Computed values

Ag₂CdSnTe₃S [Cm] by r2SCAN + spin-orbit coupling (remark: The undoped crystal's own electrons and holes change the coefficient by 10 μV/K or more up to 10¹⁸ per cm³ at 300 K, up to 10¹⁹ at 600 K and up to 10²⁰ at 900 K, and the second set's often at heavier doping and lower temperature too. Those values, of which some even have their sign reversed, hang on the gap, and on giving electrons and holes the same relaxation time. r2SCAN usually makes a gap too narrow. HSE06 gives these bands a gap of 0.57 eV) → ni at 300 K 7.4e+16 cm⁻³, ni at 600 K 1.6e+18 cm⁻³, ni at 900 K 7.9e+18 cm⁻³